Computed values

Q: What does LDA give for trigonal Sc2AlN3 (space group #164)?
A: The unit cell volume is 59.69 Å³, the number of atoms in the cell is 6 and the volume per atom is 9.949 Å³.

Task: estimate the MACE-MPA-0 (machine-learned potential) result for zinc-blende CdTe.
Answer: volume of the unit cell 294.5 Å³ and number of atoms in the cell 8

Task: estimate the r2SCAN+U result for monoclinic Na3Mn5O10 (space group #12).
Answer: unit cell volume (36 atoms) 418.3 Å³

Task: estimate the MACE-MPA-0 (machine-learned potential) result for monoclinic Cd6Te5Se (space group #8).
Answer: unit cell volume (24 atoms) 855.1 Å³